Calculated properties

Task: estimate the DFT (r2SCAN) result for SnPdLi4O6 (C2, no. 5).
Answer: G 59.3 GPa, modulus of elasticity in tension 150 GPa, Poisson's ratio ν 0.26, volumetric mass density 5.09 g/cm3, bulk modulus (K) 103 GPa and A_U 1.1